First-principles data

Sc₃Se₃S (I4₁32, cubic) / r2SCAN / width of the transparency window above the lowest plasmon 0.00 eV / width of the energy window where the principal components of Re ε differ in sign 0.00 eV / chroma √(a*² + b*²) 9 / color coordinate L* 62 / CIELAB a* -9 / color coordinate b* -1